First-principles data

formula  symmetry  method  result
tetragonal KO2  I4/mmm  PBE+D3  cell volume (Z = 2) 101.6 Å³
zinc-blende SiGe  F-43m  DFT-LDA  cell volume (8 atoms) 164.7 Å³
AgCd2GaTe4  I-42m  HSE06+D3  cell volume (Z = 2) 501.1 Å³
alpha-WO3  P4/nmm  GGA-PBE  cell volume 114.8 Å³; number of formula units Z 2; volume per atom 14.35 Å³
La2Ni4AsPN2  Amm2  MACE-MPA-0 (machine-learned potential)  cell volume (20 atoms) 282.0 Å³; volume per atom 14.10 Å³
FeNi2Bi  Pmma  r2SCAN+rVV10  cell volume 1346 Å³; number of formula units Z 20
Li2FeAlO4  Pc  r2SCAN+U  cell volume (16 atoms) 169.3 Å³; volume per atom 10.58 Å³
MgZnGa  I4mm  GGA-PBEsol  cell volume 105.7 Å³; number of atoms in the cell 6